TlBiSe2 (Fd-3m) | r2SCAN+rVV10 | conventional cell volume 1869 Å³ | number of formula units Z 16
Tm4HfN5 (I4/m) | r2SCAN | conventional cell volume 262.2 Å³ | number of atoms in the cell 20
Al4PAs3 (Cm) | PW91 | conventional cell volume 369.0 Å³ | number of atoms in the cell 16
Pb3HfSn2O9 (Cmmm) | MACE-MPA-0 (machine-learned potential) | conventional cell volume (30 atoms) 423.8 Å³ | volume per atom 14.13 Å³
NaCoVF6 (P321) | PBE+U | conventional cell volume 334.0 Å³ | number of atoms in the cell 27 | volume per atom 12.37 Å³
BaMo3Te3 (P63/m) | r2SCAN+rVV10 | conventional cell volume (14 atoms) 363.3 Å³
ZrCuAl5 (P4/mmm) | MS2 | conventional cell volume (Z = 1) 116.2 Å³
HfTaAlC (P-3m1) | PET-MAD-S 1.6 (machine-learned potential) | conventional cell volume (Z = 2) 122.2 Å³ | volume per atom 15.28 Å³
Pd2Bi (Cmc21) | PBEsol | conventional cell volume (Z = 8) 443.8 Å³
MnNi (Pmmn) | MEAM (force field) | conventional cell volume 46.80 Å³ | number of atoms in the cell 4
CoNiCu6Al4 (C2/m) | EAM (force field) | conventional cell volume 320.7 Å³ | number of atoms in the cell 24 | volume per atom 13.36 Å³
Cd4ZnSe5 (R3m) | r2SCAN+rVV10 | conventional cell volume (hexagonal axes) 816.0 Å³ | number of formula units Z 3
Zr6InBi (Pm-3) | r2SCAN | conventional cell volume (8 atoms) 182.6 Å³
Sc2Co2MnCuGe4 (C222) | MACE-MPA-0 (machine-learned potential) | conventional cell volume (Z = 2) 307.0 Å³ | volume per atom 15.35 Å³
La2LuScO6 (P21/c) | PET-OMAD-S+D3(BJ) (machine-learned potential) | conventional cell volume (20 atoms) 273.6 Å³
FeNbO4 (Pnc2) | SevenNet-0 (machine-learned potential) (remark: not the ground state) | conventional cell volume 137.2 Å³ | number of atoms in the cell 12
w-InN | rVV10 | conventional cell volume (4 atoms) 65.32 Å³
Sr2Au6Sn (C2/m) | HSE06 | conventional cell volume (18 atoms) 417.6 Å³
La4As3Se (I4/mmm) | r2SCAN+rVV10 | conventional cell volume (16 atoms) 464.8 Å³
Ga2AlPAs2 (Cm) | MACE-MPA-0 (machine-learned potential) | conventional cell volume 271.0 Å³ | number of atoms in the cell 12 | volume per atom 22.58 Å³
Cd4SSeTe2 (P-42m) | Stillinger-Weber (force field) | conventional cell volume 239.5 Å³ | number of formula units Z 1
NiAs-type TiSe | r2SCAN | conventional cell volume (Z = 2) 72.24 Å³
La5YAu4Hg2 (I4mm) | PET-OMat-S (machine-learned potential) | conventional cell volume (24 atoms) 658.5 Å³
Cr4B6O15 (P21) | r2SCAN+U | conventional cell volume 527.5 Å³ | number of formula units Z 2